PBEsol+D3(BJ) predicts that Cs₂GaF₅ (space group P4/mmm) has a unit-cell volume (8 atoms) of 164.0 Å³. HSE06 gives Ca₃GeO₅ (space group P-43m) a unit-cell volume (9 atoms) of 129.5 Å³. PET-OMat-S (machine-learned potential) gives MgPb₄Se₂Te₃ (space group R3m) a unit-cell volume (hexagonal axes) of 1250 Å³, a number of formula units Z of 3 and a volume per atom of 41.67 Å³. MACE-MPA-0 (machine-learned potential) predicts that MgSc₅Mn₃Ni₃ (space group Imm2) has a unit-cell volume (24 atoms) of 396.3 Å³. PET-OMat-S (machine-learned potential) predicts that CsTiSe₂ (space group C2/c) has a unit-cell volume (16 atoms) of 600.4 Å³ and a volume per atom of 37.52 Å³. r2SCAN predicts that La₅PdGa₄ (space group P4/mmm) has a unit-cell volume (Z = 1) of 263.7 Å³ and a volume per atom of 26.37 Å³. SevenNet-l3i5 (machine-learned potential) gives BaSrHf₂S₆ (space group P-6m2) a unit-cell volume (10 atoms) of 251.6 Å³. rigid-ion Morse (force field) gives BaSrTi₂O₆ (BST50) (space group R3m) (remark: doubtful) a unit-cell volume (hexagonal axes) of 373.9 Å³, a number of atoms in the cell of 30 and a volume per atom of 12.46 Å³. PBEsol predicts that Sr₂Mg₂SiGe (space group P2₁/m) has a unit-cell volume of 304.3 Å³, a number of formula units Z of 2 and a volume per atom of 25.36 Å³. PBEsol predicts that PbSn₄Te₅ (space group I4/mmm) has a unit-cell volume (20 atoms) of 628.8 Å³ and a volume per atom of 31.44 Å³. r2SCANh predicts that Ca₂AlVO₆ (space group Cc) has a unit-cell volume (80 atoms) of 825.6 Å³. SevenNet-0 (machine-learned potential) predicts that Cd₄SeTe₃ (space group Cm) has a unit-cell volume of 556.1 Å³ and a number of formula units Z of 2. PET-MAD-S 1.6 (machine-learned potential) gives Ga2Al2N3Sb (space group R3m) a unit-cell volume (hexagonal axes) of 355.0 Å³, a number of formula units Z of 3 and a volume per atom of 14.79 Å³. MACE-MPA-0 (machine-learned potential) predicts that InGaScAlO6 (space group Cm) has a unit-cell volume of 234.4 Å³ and a number of atoms in the cell of 20. r2SCAN predicts that OsP₃ (space group P2₁/c) has a unit-cell volume of 245.6 Å³ and a number of atoms in the cell of 16. HISS predicts that Pd₃Ni₃AgAu₂In₆ (space group R3) has a unit-cell volume (hexagonal axes) of 805.9 Å³ and a number of formula units Z of 3. HISS gives CsCaHF₂ (space group P4/mmm) a unit-cell volume of 93.70 Å³ and a number of atoms in the cell of 5. PBEsol predicts that Mo₄Al₃ (space group I4/mmm) has a unit-cell volume of 211.3 Å³, a number of formula units Z of 2 and a volume per atom of 15.09 Å³. SevenNet-0 (machine-learned potential) predicts that BaCuSn (space group C2/m) (remark: doubtful: it relaxed to a cell whose proportions differ from the given one's by over 8%) has a unit-cell volume (Z = 4) of 342.3 Å³. MACE-MPA-0 (machine-learned potential) gives HfIn6 (space group Fm-3m) a unit-cell volume (28 atoms) of 710.4 Å³. PBEsol+D3(BJ) gives SrMg2As2O8 (space group R-3) a unit-cell volume (hexagonal axes) of 455.2 Å³ and a number of atoms in the cell of 39. HSE06 predicts that La2ThO4Te (space group P4/mmm) has a unit-cell volume of 153.4 Å³, a number of atoms in the cell of 8 and a volume per atom of 19.17 Å³. r2SCAN predicts that Pt₂GeSi (space group P2₁/m) has a unit-cell volume (8 atoms) of 126.2 Å³. r2SCAN predicts that Ga₂GeSe (space group I-42d) has a unit-cell volume (Z = 4) of 379.8 Å³. r2SCAN gives MgZn₇Se₈ (space group F-43m) a unit-cell volume of 1482 Å³ and a number of formula units Z of 4. r2SCAN predicts that KCaLaF₆ (space group P-6) has a unit-cell volume of 128.4 Å³ and a number of formula units Z of 1. PBEsol gives Ti₃In₄ (space group P4/mbm) a unit-cell volume of 284.3 Å³, a number of formula units Z of 2 and a volume per atom of 20.31 Å³. r2SCAN gives WReSi3 (space group P4/nmm) a unit-cell volume of 134.3 Å³ and a number of formula units Z of 2. HSE06 predicts that Mg₄CuGa (space group I422) has a unit-cell volume of 232.6 Å³ and a number of formula units Z of 2. r2SCAN predicts that HoMgSn (space group I4/mmm) has a unit-cell volume (Z = 4) of 301.1 Å³. r2SCAN gives NiAgSb₄ (space group P2₁/c) a unit-cell volume (12 atoms) of 276.5 Å³. PBEsol gives V₅SnN₆ (space group C2/m) a unit-cell volume (24 atoms) of 220.6 Å³.